Calculated properties

CaSi2O5 (P-1), interstitial Ca; hybrid DFT (HSE06) (remark: further charges may be stable); double donor level (+1/+2) above Ev 4.88 eV; double donor level (+1/+2) below Ec 2.06 eV; donor level (0/+1) above Ev 4.98 eV; donor ionization energy (0/+1) 1.96 eV
tetragonal Y2Pd3PtSi4 (P-4m2, #115); DFT (r2SCAN); absorptive part of the interband relative permittivity at 0.5 eV 47; absorptive part of the interband relative permittivity at 0.75 eV 31; absorptive part of the interband relative permittivity at 1 eV 26; absorptive part of the interband relative permittivity at 1.25 eV 20; absorptive part of the interband relative permittivity at 1.5 eV 16; absorptive part of the interband relative permittivity at 2 eV 13
tetragonal La2Zn4InAl3 (P-4m2, #115); DFT (r2SCAN); R at λ = 450 nm 59 %; R at λ = 550 nm 58 %; R at λ = 633 nm 57 %; R at λ = 650 nm 57 %
orthorhombic ZnAlON (Pca2_1, #29); hybrid DFT (HSE06); electronic dielectric constant 3.96; RI 1.99; optical anisotropy Δn 0.153; below-bandgap Fresnel reflectance 0.109; electronic polarizability 5.69 Å³ per formula unit